Computed values

When Ca2Ti3O8 (C2/m) is calculated with r2SCAN+U, scaled to measurement, the Mn²⁺ emission energy (r2SCAN+U) is 1.81 eV. When CaIn2F8 (C2/m) is calculated with r2SCAN+U, scaled to measurement, the Mn²⁺ emission energy (r2SCAN+U) is 2.28 eV. When Li2MgGeO4 (Pmn21) is calculated with r2SCAN+U, scaled to measurement, the Mn²⁺ emission energy (r2SCAN+U) is 2.45 eV. When Ba2SrMgTa2O9 (P63/mmc) is calculated with r2SCAN+U, scaled to measurement, the Mn²⁺ emission energy (r2SCAN+U) is 1.64 eV.